formula, space group, method, result
Mo3Ni2Pt4, C2/m, r2SCAN, ħω_p 3.20 eV; Fermi-surface rms average of vF 2.62 ×10⁵ m/s; electrical resistivity times electron MFP 13.8 ×10⁻¹⁶ Ω m²; lowest plasma frequency ωp 3.04 eV; maximum plasma frequency 3.37 eV; ρ0λ along the best axis 12.6 ×10⁻¹⁶ Ω m²
Ag3Au4Mn, I4/mmm, r2SCAN, ħω_p 7.48 eV; Fermi-surface rms average of vF 11.5 ×10⁵ m/s; electrical resistivity times electron MFP 10.7 ×10⁻¹⁶ Ω m²; lowest plasma frequency ωp 6.75 eV; maximum plasma frequency 7.82 eV; ρ0λ along the best axis 9.76 ×10⁻¹⁶ Ω m²
Ba2CaPd3Bi4, P-4m2, r²SCAN+rVV10, ħω_p 2.77 eV; Fermi-surface rms average of vF 4.31 ×10⁵ m/s; electrical resistivity times electron MFP 29.3 ×10⁻¹⁶ Ω m²; lowest plasma frequency ωp 1.52 eV; maximum plasma frequency 3.21 eV; ρ0λ along the best axis 22.2 ×10⁻¹⁶ Ω m²
CaLaMg10, Pmmm, r2SCAN, ħω_p 3.63 eV; Fermi-surface rms average of vF 4.92 ×10⁵ m/s; electrical resistivity times electron MFP 20.3 ×10⁻¹⁶ Ω m²; lowest plasma frequency ωp 2.98 eV; maximum plasma frequency 4.40 eV; ρ0λ along the best axis 14.6 ×10⁻¹⁶ Ω m²
FeGa2Ni9, P4/mmm, r2SCAN, ħω_p 4.10 eV; Fermi-surface rms average of vF 3.95 ×10⁵ m/s; electrical resistivity times electron MFP 13.9 ×10⁻¹⁶ Ω m²; lowest plasma frequency ωp 3.84 eV; maximum plasma frequency 4.22 eV; ρ0λ along the best axis 13.2 ×10⁻¹⁶ Ω m²
BGa2Ir3Mg3, P-62m, r2SCAN, ħω_p 3.11 eV; Fermi-surface rms average of vF 3.88 ×10⁵ m/s; electrical resistivity times electron MFP 21.0 ×10⁻¹⁶ Ω m²; lowest plasma frequency ωp 2.18 eV; maximum plasma frequency 4.43 eV; ρ0λ along the best axis 10.7 ×10⁻¹⁶ Ω m²
CS3Y8, R-3m, r²SCAN+rVV10, ħω_p 1.15 eV; Fermi-surface rms average of vF 2.35 ×10⁵ m/s; electrical resistivity times electron MFP 95.7 ×10⁻¹⁶ Ω m²; lowest plasma frequency ωp 0.91 eV; maximum plasma frequency 1.25 eV; ρ0λ along the best axis 83.0 ×10⁻¹⁶ Ω m²
CrTa5W4, P4/mmm, r2SCAN, ħω_p 6.64 eV; Fermi-surface rms average of vF 6.09 ×10⁵ m/s; electrical resistivity times electron MFP 7.56 ×10⁻¹⁶ Ω m²; lowest plasma frequency ωp 5.60 eV; maximum plasma frequency 7.11 eV; ρ0λ along the best axis 6.50 ×10⁻¹⁶ Ω m²
VRuIr2, P4/mmm, r2SCAN, ħω_p 6.10 eV; Fermi-surface rms average of vF 5.48 ×10⁵ m/s; electrical resistivity times electron MFP 7.67 ×10⁻¹⁶ Ω m²; lowest plasma frequency ωp 5.98 eV; maximum plasma frequency 6.33 eV; ρ0λ along the best axis 7.15 ×10⁻¹⁶ Ω m²
Ca5La, Amm2, r2SCAN, ħω_p 1.51 eV; Fermi-surface rms average of vF 2.25 ×10⁵ m/s; electrical resistivity times electron MFP 53.0 ×10⁻¹⁶ Ω m²; lowest plasma frequency ωp 1.14 eV; maximum plasma frequency 1.94 eV; ρ0λ along the best axis 33.8 ×10⁻¹⁶ Ω m²
In15LaMg4, P4/mmm, r2SCAN, ħω_p 5.86 eV; Fermi-surface rms average of vF 8.63 ×10⁵ m/s; electrical resistivity times electron MFP 13.2 ×10⁻¹⁶ Ω m²; lowest plasma frequency ωp 4.80 eV; maximum plasma frequency 6.32 eV; ρ0λ along the best axis 11.6 ×10⁻¹⁶ Ω m²
AuBa2Ga4Pd3, P-4m2, r2SCAN, ħω_p 4.18 eV; Fermi-surface rms average of vF 5.24 ×10⁵ m/s; electrical resistivity times electron MFP 15.5 ×10⁻¹⁶ Ω m²; lowest plasma frequency ωp 2.91 eV; maximum plasma frequency 4.69 eV; ρ0λ along the best axis 12.1 ×10⁻¹⁶ Ω m²
AlPt6Ti, P4/mmm, r2SCAN, ħω_p 3.40 eV; Fermi-surface rms average of vF 3.64 ×10⁵ m/s; electrical resistivity times electron MFP 17.0 ×10⁻¹⁶ Ω m²; lowest plasma frequency ωp 3.38 eV; maximum plasma frequency 3.43 eV; ρ0λ along the best axis 16.9 ×10⁻¹⁶ Ω m²
Ag2La2Ni15, R-3m, r2SCAN, ħω_p 2.83 eV; Fermi-surface rms average of vF 1.86 ×10⁵ m/s; electrical resistivity times electron MFP 16.4 ×10⁻¹⁶ Ω m²; lowest plasma frequency ωp 2.81 eV; maximum plasma frequency 2.88 eV; ρ0λ along the best axis 15.4 ×10⁻¹⁶ Ω m²
CoMg2, Fddd, r2SCAN, ħω_p 4.31 eV; Fermi-surface rms average of vF 6.62 ×10⁵ m/s; electrical resistivity times electron MFP 20.1 ×10⁻¹⁶ Ω m²; lowest plasma frequency ωp 3.96 eV; maximum plasma frequency 4.48 eV; ρ0λ along the best axis 19.2 ×10⁻¹⁶ Ω m²
BaCu2Rh, R3m, r2SCAN, ħω_p 4.33 eV; Fermi-surface rms average of vF 5.97 ×10⁵ m/s; electrical resistivity times electron MFP 15.9 ×10⁻¹⁶ Ω m²; lowest plasma frequency ωp 2.33 eV; maximum plasma frequency 5.05 eV; ρ0λ along the best axis 11.6 ×10⁻¹⁶ Ω m²
B2 ruthenium monoaluminide, Pm-3m, r2SCAN, ħω_p 8.03 eV; Fermi-surface rms average of vF 6.50 ×10⁵ m/s; electrical resistivity times electron MFP 5.57 ×10⁻¹⁶ Ω m²
ZrCu2, I4/mmm, r2SCAN, ħω_p 2.69 eV; Fermi-surface rms average of vF 3.38 ×10⁵ m/s; electrical resistivity times electron MFP 25.9 ×10⁻¹⁶ Ω m²; lowest plasma frequency ωp 1.80 eV; maximum plasma frequency 3.04 eV; ρ0λ along the best axis 19.8 ×10⁻¹⁶ Ω m²
BiSbSc4Te2, P2/m, r²SCAN+rVV10, ħω_p 3.88 eV; Fermi-surface rms average of vF 5.24 ×10⁵ m/s; electrical resistivity times electron MFP 18.0 ×10⁻¹⁶ Ω m²; lowest plasma frequency ωp 3.79 eV; maximum plasma frequency 3.97 eV; ρ0λ along the best axis 17.4 ×10⁻¹⁶ Ω m²
CLa2MgY, P4/mmm, r2SCAN, ħω_p 2.78 eV; Fermi-surface rms average of vF 3.08 ×10⁵ m/s; electrical resistivity times electron MFP 21.8 ×10⁻¹⁶ Ω m²; lowest plasma frequency ωp 2.62 eV; maximum plasma frequency 2.85 eV; ρ0λ along the best axis 21.2 ×10⁻¹⁶ Ω m²
Al4Hf3Pd2, C2/m, r2SCAN, ħω_p 3.21 eV; Fermi-surface rms average of vF 3.49 ×10⁵ m/s; electrical resistivity times electron MFP 17.8 ×10⁻¹⁶ Ω m²; lowest plasma frequency ωp 2.82 eV; maximum plasma frequency 3.80 eV; ρ0λ along the best axis 12.9 ×10⁻¹⁶ Ω m²
Al10LaRu2, Cmcm, r2SCAN, ħω_p 2.21 eV; Fermi-surface rms average of vF 3.75 ×10⁵ m/s; electrical resistivity times electron MFP 40.9 ×10⁻¹⁶ Ω m²; lowest plasma frequency ωp 2.05 eV; maximum plasma frequency 2.32 eV; ρ0λ along the best axis 38.2 ×10⁻¹⁶ Ω m²
Ag5In4, P-1, r2SCAN, ħω_p 7.37 eV; Fermi-surface rms average of vF 11.3 ×10⁵ m/s; electrical resistivity times electron MFP 10.8 ×10⁻¹⁶ Ω m²; lowest plasma frequency ωp 6.41 eV; maximum plasma frequency 8.02 eV; ρ0λ along the best axis 9.18 ×10⁻¹⁶ Ω m²
Ga3Ni2Zr, P6/mmm, r2SCAN, ħω_p 4.61 eV; Fermi-surface rms average of vF 5.61 ×10⁵ m/s; electrical resistivity times electron MFP 13.6 ×10⁻¹⁶ Ω m²; lowest plasma frequency ωp 4.53 eV; maximum plasma frequency 4.65 eV; ρ0λ along the best axis 13.2 ×10⁻¹⁶ Ω m²